Calculated properties

[PBE] ZrW2 (space group I41/amd), neutral Zr vacancy, under -2.4% of biaxial strain in the (001) plane, 24-atom cell: average DOS within approximately ±0.4 eV of the Fermi level = 0.747 states/eV per atom
[LDA (VWN)] Sc3Rh2Au (space group P-3m1): average DOS within approximately ±0.4 eV of the Fermi level = 0.641 states/eV per atom
[PBEsol] HfTi3N4 (space group Pm-3m): average DOS within approximately ±0.4 eV of the Fermi level = 0.406 states/eV per atom, polycrystalline shear modulus in the Voigt-Reuss-Hill approximation = 190.3 GPa, VRH-averaged elastic modulus E = 469.4 GPa, frequency of the highest optical mode at Γ in the computed cell = 635.1 cm^-1, formation energy referenced to the Fm-3m phases of TiN and HfN = 30.59 meV atom⁻¹, Poisson's ratio (Hill) = 0.234
[PBEsol] TiN: average DOS within approximately ±0.4 eV of the Fermi level = 0.402 states/eV per atom, polarization-averaged intraband plasma energy = 7.923 eV, ρ × λ (directional average) = 5.940 10⁻¹⁶ Ω m²; vs measured: plasma energy 7 eV
[PBEsol] OsSe2 (space group Pa-3) (remark: doubtful): average DOS within approximately ±0.4 eV of the Fermi level = 0.082 states/eV per atom
[revTPSS] PtIn2 (space group Fm-3m), Mg substituting for In, 25% Mg: average DOS within approximately ±0.4 eV of the Fermi level = 0.394 states/eV per atom
[r2SCAN] Cr5B2Si (space group I4/mcm): average DOS within approximately ±0.4 eV of the Fermi level = 0.914 states/eV per atom
[PBE] GaAlPSb (space group R3m), Sn substituting for Al, 1 in 7: average DOS within approximately ±0.4 eV of the Fermi level = 0.126 states/eV per atom
[SCAN] TiMo3N4 (space group P-6m2), neutral V_{Ti} center, 32 atoms per supercell: average DOS within approximately ±0.4 eV of the Fermi level = 0.377 states/eV per atom
[LAK] alpha-Sn, As_{Sn} center, 1 out of 32 (remark: doubtful): average DOS within approximately ±0.4 eV of the Fermi level = 0.114 states/eV per atom
[r2SCAN] Cr2WHfN4 (space group P3m1), at the lattice parameters of Cr2WMoN4 (remark: doubtful): average DOS within approximately ±0.4 eV of the Fermi level = 0.481 states/eV per atom
[PBEsol] LiAg3 (space group Pm-3m): average DOS within approximately ±0.4 eV of the Fermi level = 0.315 states/eV per atom, polycrystalline shear modulus in the Voigt-Reuss-Hill approximation = 30.17 GPa, VRH-averaged elastic modulus E = 80.99 GPa, frequency of the highest optical mode at Γ in the computed cell = 310.6 cm^-1, Poisson's ratio (Hill) = 0.342, longitudinal sound speed in the polycrystalline material = 3.823 km s⁻¹